Computed values

Within r²SCAN, a random substitutional alloy of (Ga0.896Al0.104)2O3 (space group #12) is found to have an average Ga–O nearest-neighbor distance of 1.93 Å and an average Al–O nearest-neighbor distance of 1.89 Å.